Formula; Space group; Theory; Remark; Result
Al₂TeSe₄; I4/m, #87; PET-OMAD-S (machine-learned potential); -; "cell volume 350.4 Å³; number of atoms in the cell 14; volume per atom 25.03 Å³"
Hf3O; R32; r2SCAN; -; "cell volume (hexagonal axes) 815.0 Å³; number of formula units Z 12; volume per atom 16.98 Å³"
Zn₃Au; Fm3̄m, #225; PBE; -; "cell volume (Z = 4) 249.5 Å³; volume per atom 15.60 Å³"
Si3Ge; C2/m; PBEsol; -; "cell volume 329.9 Å³; number of formula units Z 4"
ZrTi₂MoGe₂; P4mm, #99; r2SCAN; -; cell volume (6 atoms) 99.84 Å³
SrSeO3; P21/m; MACE-MPA-0 (machine-learned potential); -; "cell volume 161.6 Å³; number of atoms in the cell 10; volume per atom 16.16 Å³"
C₁₄N₂H₆SeS; P1, #1; vdW-DF3-opt2; -; "cell volume 265.7 Å³; number of formula units Z 1"
InTaSe₂; P6̄m2, #187; r2SCAN; -; cell volume (4 atoms) 95.48 Å³
MgY3C; Pm-3m; LDA; -; cell volume (Z = 1) 116.3 Å³
Nb₂Pd₃Pt₃; C222, #21; rev-vdW-DF2; -; "cell volume 249.2 Å³; number of atoms in the cell 16"
Na₃HF₂; P3̄m1, #164; HSEsol; -; "cell volume 74.78 Å³; number of atoms in the cell 6"
MgNi8Zn11Ge4; Imm2; r2SCAN+rVV10; -; "cell volume 622.1 Å³; number of formula units Z 2; volume per atom 12.96 Å³"
K4ZnP2; R-3m; PBE+D3; -; "cell volume (hexagonal axes, 21 atoms) 714.5 Å³; volume per atom 34.02 Å³"
In₃Ga₈Sn; P3m1, #156; r2SCAN; -; "cell volume 252.4 Å³; number of atoms in the cell 12"
LuAu₂In₂; I4/mmm, #139; r2SCAN; -; "cell volume 222.3 Å³; number of formula units Z 2"
ZrTaSi₄; F222, #22; PET-OMat-S (machine-learned potential); -; "cell volume 374.7 Å³; number of formula units Z 4"
UAl₃Si; Cmmm, #65; r2SCAN; -; "cell volume 359.8 Å³; number of formula units Z 4"
NiAs-type PtSn; P6₃/mmc, #194; r2SCAN+SOC; -; "cell volume 80.95 Å³; number of formula units Z 2; volume per atom 20.24 Å³"
SrAgSn; P63/mmc; r2SCAN+SOC; doubtful: it relaxed to a cell whose proportions differ from the given one's by over 8%; "cell volume 172.8 Å³; number of atoms in the cell 6"
C₈H₆ClNO₃; P4₃, #78; r2SCAN+rVV10; -; cell volume (76 atoms) 812.4 Å³
Ti₅B₆; Cmmm, #65; r2SCAN; -; cell volume (Z = 2) 220.2 Å³
Ga4Al4NAs7; R3m; PET-OMat-S (machine-learned potential); -; "cell volume (hexagonal axes) 1062 Å³; number of atoms in the cell 48"
zinc tin nitride (ZnSnN₂); P6̄m2, #187; PBE; -; cell volume (Z = 1) 53.04 Å³
Sn3SeTe2; Immm; AM05; -; "cell volume 364.5 Å³; number of formula units Z 2"